- La₂MoO₆ (P2₁/c): DFT (r2SCAN) net moment per formula unit 0.00 μB
- NaLiMoO₄ (I-4): DFT (r2SCAN) magnetic moment 0.00 μB per formula unit
- MnCoNi₂ (F-43m): AM05 (remark: another spin order may be lower) total magnetic moment 5.80 μB per formula unit
- Mg₂Ru₃O₈ (C2/m): DFT-LDA (remark: other calculations of this phase find no net moment) total magnetization per formula unit 0.65 μB
- beta-AgGaO₂: DFT (r2SCAN) net magnetic moment 0.00 μB per formula unit
- Pd₅RhCo₁₀ (C222): optPBE-vdW (remark: doubtful; another spin order may be lower) total magnetic moment 19.79 μB/formula unit
- Mn4FeGe3 (P-31m): DFT (r2SCAN) total spin moment per formula unit 15.00 μB
- KBaRuO4 (I4mm): DFT (r2SCAN) total spin moment 0.00 μB per formula unit
- In₂Ga₄S₉ (Cmc2₁): r²SCAN+rVV10 total spin moment per formula unit 0.00 μB
- Na₄GeO₄ (P-1): DFT (r2SCAN) total spin moment per formula unit 0.00 μB
- Na2CuNiF7 (Imma): r²SCAN+U total magnetic moment 0.00 μB per formula unit
- NiGaO₃ (P-1): r²SCAN+U net magnetic moment 0.00 μB/formula unit